DFT results

## W5Si3 [I4/mcm], dilute C solute on Si's site
r2SCAN meta-GGA results
ΔV on adding the solute: -4.8 Å³ per solute atom